Computed values

SrMgBe2H8 [P-3] by r²SCAN => ΔE_hull 2 meV/atom, atomization energy per atom 2.83 eV/atom, mass density 1.89 g cm⁻³
Ba2Sn3Sb6 [Pnma] by r2SCAN+rVV10 => ΔE_hull 0.0 meV/atom, atomization energy per atom 3.40 eV/atom, mass density 6.11 g cm⁻³, formation energy per atom including spin-orbit coupling -0.525 eV/atom